First-principles data

Within HSE06, O2SbSc6Ta [#225] is found to have a bulk modulus of 108 GPa.
BrCl2CsSn [#8] was studied in SOGGA, where its bulk modulus equals 15 GPa.
Ca2LaS3 [#71] was studied in r2SCAN, where its bulk modulus equals 68 GPa.
Within r²SCAN+rVV10, Bi4CaMg5 [#164] is found to have a bulk modulus of 41 GPa.
Within r²SCAN+rVV10, C6H2O2N2Cl2 [#2] is found to have a bulk modulus of 14 GPa.
O4SbY [#2] was studied in r2SCAN, where its bulk modulus equals 160 GPa.
Ca2Al3C4 [C2/m] was studied in r2SCAN, where its bulk modulus equals 112 GPa.
Within r²SCAN+rVV10, Bi2Pb3Se4Te2 [#166] is found to have a bulk modulus of 38 GPa.
Within PBEsol, Ru5Sc4Zr [#123] is found to have a bulk modulus of 164 GPa.
BaSr2CoF8 [P2/m] was studied in r²SCAN+U, where its bulk modulus equals 72 GPa.
GaHfRu2 [#123] was studied in r2SCAN, where its bulk modulus equals 216 GPa.
Within r²SCAN+rVV10, AsP3 [#6] is found to have a bulk modulus of 34 GPa.
Al5HfRh [#123] was studied in r2SCAN, where its bulk modulus equals 125 GPa.
Within r²SCAN+U, K4Ni3O6 [#1] is found to have a bulk modulus of 42 GPa.
InLaO6Te [#163] was studied in r2SCAN, where its bulk modulus equals 133 GPa.
Within PBEsol, CdGa4MgO8 [#216] is found to have a bulk modulus of 173 GPa.